Formula; Space group; Method; Result
Fr2NaBi; P63/mmc; r2SCAN+rVV10; "mean Bader charge (Fr) 0.58 e; mean Bader charge (Na) 0.74 e; mean Bader charge (Bi) -1.91 e"
FeGeOSe; Pca2_1; r2SCAN+rVV10; "field gradient Vzz (O) 3.02 ×10²¹ V/m²; field gradient's asymmetry (O) 0.95; quadrupole coupling size (O) 1.87 MHz; highest NQR line (O) 0.498 MHz; field gradient Vzz (Se) -14.8 ×10²¹ V/m²; field gradient's asymmetry (Se) 0.46"